Computed values

Na-site Ca (Ca_{Na}) in O3-NaO2Rh (space group R-3m, rhombohedral) was studied in r²SCAN with HSE06 band edges (remark: further charges may be stable), where its unpaired-electron count n_unp at a net charge of +1 equals 0.00 and its unpaired-electron count n_unp at a net charge of 0 equals 1. Within r²SCAN+rVV10 with HSE06 band edges, Te vacancy in Ag2CdSiTe2Se2 (space group C2) is found to have an unpaired-electron count n_unp at a net charge of +2 of 0.00, an unpaired-electron count n_unp at a net charge of 0 of 0.00, an unpaired-electron count n_unp at a net charge of -1 of 1 and an unpaired-electron count n_unp at a net charge of -2 of 0.00. Within r²SCAN with HSE06 band edges, Cu-site Ni (Ni_{Cu}) in roterbärite (BiCuPdSe3) (remark: further charges may be stable) is found to have an unpaired-electron count n_unp at a net charge of +1 of 2, an unpaired-electron count n_unp at a net charge of 0 of 1 and an unpaired-electron count n_unp at a net charge of -1 of 0.00. F on O's site in TiSi2O6 (space group C2/c) (site 8f at 0.14 0.24 0.22) was studied in r²SCAN with HSE06 band edges (remark: further charges may be stable), where its unpaired-electron count n_unp at a net charge of +1 equals 0.00 and its unpaired-electron count n_unp at a net charge of 0 equals 1. Sr-site La (La_{Sr}) in HfO9Si3Sr (space group P-6c2, hexagonal) was studied in r²SCAN with HSE06 band edges, where its unpaired-electron count n_unp at a net charge of +1 equals 0.00 and its unpaired-electron count n_unp at a net charge of 0 equals 1. Y-site Zr (Zr_{Y}) in Rb2ScTe4Y (space group P2/m, monoclinic) was studied in r²SCAN+rVV10 with HSE06 band edges, where its unpaired-electron count n_unp at a net charge of +1 equals 0.00, its unpaired-electron count n_unp at a net charge of 0 equals 1 and its unpaired-electron count n_unp at a net charge of -1 equals 2. Rh-site vanadium in spinel O4Rh2Zn was studied in r²SCAN with HSE06 band edges, where its unpaired-electron count n_unp at a net charge of +2 equals 0.00, its unpaired-electron count n_unp at a net charge of +1 equals 1, its unpaired-electron count n_unp at a net charge of 0 equals 2 and its unpaired-electron count n_unp at a net charge of -1 equals 3. Zn-site Cu (Cu_{Zn}) in 4H-SZn (site 2b at 1/3 2/3 0.25) was studied in r²SCAN with HSE06 band edges (remark: further charges may be stable), where its unpaired-electron count n_unp at a net charge of 0 equals 1 and its unpaired-electron count n_unp at a net charge of -1 equals 0.00. Within r²SCAN with HSE06 band edges, a Bi self-interstitial (Bi_{i}) in Bi4O11V2 (space group P-1, triclinic) (remark: further charges may be stable) is found to have an unpaired-electron count n_unp at a net charge of +3 of 0.00, an unpaired-electron count n_unp at a net charge of +2 of 1 and an unpaired-electron count n_unp at a net charge of +1 of 0.00. Within r²SCAN+rVV10 with HSE06 band edges, a Se-site vacancy (V_{Se}) in MoSSe (space group P-3m1, trigonal) is found to have an unpaired-electron count n_unp at a net charge of 0 of 0.00 and an unpaired-electron count n_unp at a net charge of -1 of 1. Within r²SCAN with HSE06 band edges, a H self-interstitial (H_{i}) in CuH3Na2 (space group Cmce, orthorhombic) is found to have an unpaired-electron count n_unp at a net charge of +1 of 0.00, an unpaired-electron count n_unp at a net charge of 0 of 1 and an unpaired-electron count n_unp at a net charge of -1 of 0.00. O-site N (N_{O}) in BaNb2O6 (space group Pbam, orthorhombic) (site 4h at 0.11 0.8 0.5) was studied in r²SCAN with HSE06 band edges, where its unpaired-electron count n_unp at a net charge of +2 equals 1, its unpaired-electron count n_unp at a net charge of +1 equals 0.00 and its unpaired-electron count n_unp at a net charge of -1 equals 0.00. Within r²SCAN with HSE06 band edges, an O self-interstitial (O_{i}) in O4PdSe (space group C2/c, monoclinic) is found to have an unpaired-electron count n_unp at a net charge of -1 of 1 and an unpaired-electron count n_unp at a net charge of -2 of 0.00. Within r²SCAN+rVV10 with HSE06 band edges, Ni on Sn's site in Ag2HgSnSe4 (space group Pmn21) is found to have an unpaired-electron count n_unp at a net charge of 0 of 2. Within r²SCAN with HSE06 band edges, an O-site vacancy (V_{O}) in Al4Ba6O15Sc2 (space group P2/c, monoclinic) (site 4g at 0.32 0.18 0.69) (remark: further charges may be stable) is found to have an unpaired-electron count n_unp at a net charge of +2 of 0.00, an unpaired-electron count n_unp at a net charge of 0 of 0.00, an unpaired-electron count n_unp at a net charge of -1 of 1 and an unpaired-electron count n_unp at a net charge of -2 of 0.00. Within r²SCAN with HSE06 band edges, La on Pt's site in BaLa2PtO5 (space group P4/mbm) (remark: further charges may be stable) is found to have an unpaired-electron count n_unp at a net charge of +1 of 0.00 and an unpaired-electron count n_unp at a net charge of 0 of 1. Within r²SCAN with HSE06 band edges, interstitial Al in chalcopyrite CuAlSe2 (space group I-42d) is found to have an unpaired-electron count n_unp at a net charge of +3 of 0.00, an unpaired-electron count n_unp at a net charge of +2 of 1, an unpaired-electron count n_unp at a net charge of +1 of 0.00 and an unpaired-electron count n_unp at a net charge of -1 of 0.00. N on O's site in Ba2Bi2O7 (space group Imma) (site 4e at 0 0.25 0.85) was studied in r²SCAN with HSE06 band edges (remark: further charges may be stable), where its unpaired-electron count n_unp at a net charge of +2 equals 1. Al-site Fe (Fe_{Al}) in Al17N3O21 (space group P1, triclinic) (site 1a at 0.0 1.0 0.51) was studied in r²SCAN with HSE06 band edges, where its unpaired-electron count n_unp at a net charge of +1 equals 2, its unpaired-electron count n_unp at a net charge of 0 equals 5, its unpaired-electron count n_unp at a net charge of -1 equals 4 and its unpaired-electron count n_unp at a net charge of -2 equals 3. An As-on-Si antisite (As_{Si}) in AsCdPSi (space group Cc, monoclinic) was studied in r²SCAN with HSE06 band edges, where its unpaired-electron count n_unp at a net charge of +1 equals 0.00, its unpaired-electron count n_unp at a net charge of 0 equals 1 and its unpaired-electron count n_unp at a net charge of -1 equals 0.00. Within r²SCAN with HSE06 band edges, O-site C (C_{O}) in parawollastonite (CaO3Si) (space group P21/c, monoclinic) (site 4e at 0.27 0.12 0.39) is found to have an unpaired-electron count n_unp at a net charge of -2 of 0.00. Ag on Te's site in Ag2TeO3 (space group P21/c) was studied in r²SCAN with HSE06 band edges, where its unpaired-electron count n_unp at a net charge of +2 equals 1, its unpaired-electron count n_unp at a net charge of +1 equals 0.00, its unpaired-electron count n_unp at a net charge of 0 equals 1, its unpaired-electron count n_unp at a net charge of -1 equals 0.00, its unpaired-electron count n_unp at a net charge of -2 equals 1 and its unpaired-electron count n_unp at a net charge of -3 equals 0.00. A Se-on-Cd antisite (Se_{Cd}) in ordered Cd0.5Zn0.5Se (space group P-4m2, tetragonal) was studied in r²SCAN+rVV10 with HSE06 band edges (remark: further charges may be stable), where its unpaired-electron count n_unp at a net charge of +2 equals 0.00, its unpaired-electron count n_unp at a net charge of +1 equals 1, its unpaired-electron count n_unp at a net charge of 0 equals 0.00 and its unpaired-electron count n_unp at a net charge of -2 equals 0.00. A Nb self-interstitial (Nb_{i}) in GaNbO4 (space group C2/m, monoclinic) was studied in r²SCAN with HSE06 band edges, where its unpaired-electron count n_unp at a net charge of +5 equals 0.00, its unpaired-electron count n_unp at a net charge of +4 equals 1, its unpaired-electron count n_unp at a net charge of +3 equals 2, its unpaired-electron count n_unp at a net charge of +2 equals 1, its unpaired-electron count n_unp at a net charge of +1 equals 0.00 and its unpaired-electron count n_unp at a net charge of 0 equals 1.